DFT results

compound; space group; method; result
Hf2SiO6; P312; r²SCAN; volume of the conventional unit cell (9 atoms) 96.93 Å³
Cu2HfSSe2; C2/m; PET-MAD-S 1.6+D3(BJ) (machine-learned potential); "volume of the conventional unit cell 472.5 Å³; number of atoms in the cell 24"
CsRbZnO2; C2/m; r²SCAN; "volume of the conventional unit cell 502.0 Å³; number of formula units Z 4; volume per atom 25.10 Å³"
CrSiSe2F; P4/mmm; r²SCAN; "volume of the conventional unit cell 87.95 Å³; number of atoms in the cell 5"
UAsSe; P4/nmm; PBEsol; "volume of the conventional unit cell (Z = 2) 125.1 Å³; volume per atom 20.85 Å³"
CaF2; Fm-3m; PET-MAD-S 1.6+D3(BJ) (machine-learned potential); "volume of the conventional unit cell 160.3 Å³; number of formula units Z 4"
Au8Ag2InGa; C2/m; r²SCAN; "volume of the conventional unit cell 423.5 Å³; number of formula units Z 2"
Ti2Cd2B3; R-3m; r2SCAN+rVV10; volume of the conventional unit cell (hexagonal axes, 42 atoms) 522.9 Å³
Pb5ZnSe2Te4; P3m1; r2SCAN+SOC; "volume of the conventional unit cell 483.5 Å³; number of atoms in the cell 12"
SmTc2Si2; I4/mmm; r²SCAN; volume of the conventional unit cell (10 atoms) 174.7 Å³
Nd5SiTe5; C2/m; r²SCAN; volume of the conventional unit cell (Z = 2) 752.0 Å³
BaAuSi2P3; P21/m; r²SCAN; volume of the conventional unit cell (Z = 2) 330.3 Å³
BaSrNCl; R3m; r2SCAN+D4+SOC; volume of the conventional unit cell (hexagonal axes, Z = 3) 300.4 Å³
MgGa2Se4; I-4; r2SCAN+rVV10; "volume of the conventional unit cell 351.1 Å³; number of formula units Z 2"
Sc8Ru2ZnHg; I4/mmm; PET-OMat-S (machine-learned potential); "volume of the conventional unit cell 502.6 Å³; number of atoms in the cell 24; volume per atom 20.94 Å³"
Nb6WPt; I4/mmm; r2SCAN-L; "volume of the conventional unit cell 279.9 Å³; number of formula units Z 2; volume per atom 17.49 Å³"
CsScTe2; I4/mcm; r²SCAN; volume of the conventional unit cell (Z = 4) 660.3 Å³
Y3Mg2In4; C2/m; r²SCAN; "volume of the conventional unit cell 452.0 Å³; number of formula units Z 2"
LiNbCrB6; P6_3/mmc; r²SCAN; "volume of the conventional unit cell 149.2 Å³; number of atoms in the cell 18"
CsInBr3; Imm2; SevenNet-0 (machine-learned potential); "volume of the conventional unit cell 968.8 Å³; number of formula units Z 4; volume per atom 48.44 Å³"
Ag2InGaTe2Se2; C2; r2SCAN+rVV10; "volume of the conventional unit cell 461.8 Å³; number of atoms in the cell 16"
CuPTe3; P4_2/mnm; MACE-MPA-0 (machine-learned potential); "volume of the conventional unit cell 591.7 Å³; number of atoms in the cell 20; volume per atom 29.58 Å³"
NbTiGe; I4/mmm; HISS; "volume of the conventional unit cell 192.6 Å³; number of formula units Z 4"
platinum monogermanide; P2_13; PW91; volume of the conventional unit cell (8 atoms) 134.7 Å³
Cd2Hg3S2Se3; Cm; MACE-MPA-0 (machine-learned potential); "volume of the conventional unit cell 582.3 Å³; number of formula units Z 2"
B2 neptunium monotelluride; -; HSE06; "volume of the conventional unit cell 54.24 Å³; number of formula units Z 1; volume per atom 27.12 Å³"
WAs2; P63/mmc; PBEsol; "volume of the conventional unit cell 115.3 Å³; number of formula units Z 2"
Ba2Zr2Ni3O8; I4/mmm; PBEsol; "volume of the conventional unit cell 406.8 Å³; number of formula units Z 2"
Ru3Ga2Sb5; I-43m; r2SCAN+rVV10; volume of the conventional unit cell (40 atoms) 770.4 Å³
Ba3Sr3Ge2O2; R-3m; r²SCAN; "volume of the conventional unit cell (hexagonal axes) 850.5 Å³; number of formula units Z 3"
GaTi4N3; P6_3/mmc; r²SCAN; "volume of the conventional unit cell 178.6 Å³; number of atoms in the cell 16; volume per atom 11.16 Å³"
ordered Ta0.4Nb0.6N; R-3m; PBE; "volume of the conventional unit cell (hexagonal axes) 323.8 Å³; number of atoms in the cell 30"